Simulation summary

Crystal & Method & Energy per unit interface area [J m⁻²] \\
\hline
InP(001) contacted by YSb & r2SCAN meta-GGA & -0.38 \\
CdTe(110) contacted by ErSi & r2SCAN meta-GGA & 0.01 \\
Si(001) contacted by Y$_{3}$Si$_{5}$, with Ti segregated at the interface & r2SCAN meta-GGA & 0.79 \\
AlN(000$\bar{1}$) contacted by ScZn$_{12}$ & r2SCAN meta-GGA & 1.81 \\
Si(111) contacted by ScSi, with Ca segregated at the interface & r2SCAN meta-GGA & 0.53 \\
GaP(110) contacted by NbPt$_{2}$ & r2SCAN meta-GGA & 1.08 \\
Si(110) contacted by ZrNi & r2SCAN meta-GGA & -0.27 \\
Gd3Si5 on CdZnTe2(001) & r2SCAN meta-GGA & 0.02 \\
diamond(110) contacted by Ni$_{3}$B & r2SCAN meta-GGA & 3.98 \\
ZnO(0001) contacted by MgAu & r2SCAN meta-GGA & -0.86 \\
InAlP$_{2}$(001) contacted by Zr$_{3}$Cu$_{4}$Si$_{2}$ & r2SCAN meta-GGA & 0.26 \\
ZnO(000$\bar{1}$) contacted by ScAu & r2SCAN meta-GGA & -3.94 \\
β-Ga$_{2}$O$_{3}$(100) contacted by Sn & r2SCAN meta-GGA & 1.03 \\
LaH2 on 6H-SiC(0001) & r2SCAN meta-GGA & 1.39 \\